DFT results

| formula | symmetry | theory | plasma frequency [eV] | r.m.s. Fermi speed [×10⁵ m/s] | ρλ [×10⁻¹⁶ Ω m²] | lowest free-carrier plasma energy [eV] | largest principal value of ωp [eV] | resistivity × MFP along the best axis [×10⁻¹⁶ Ω m²] |
|---|---|---|---|---|---|---|---|---|
| Mg5Au4Ga4 | I4/m | r²SCAN | 5.73 | 8.65 | 14.1 | 5.32 | 6.47 | 11.8 |